r2SCAN run on monoclinic Cu3Al (C2/m, No. 12) finished: unit cell volume (24 atoms) = 289.2 Å³
r2SCAN run on Au2Ge (Pbcn) finished: unit cell volume = 453.4 Å³, number of formula units Z = 8
r2SCAN+rVV10 run on monoclinic Bi3PS2 (C2/c, No. 15) finished: unit-cell volume (24 atoms) = 603.1 Å³
MACE-MPA-0 (machine-learned potential) run on trigonal Hg2Mn6S7Se (P3m1, No. 156) (remark: not the ground state) finished: conventional cell volume = 390.0 Å³, number of formula units Z = 1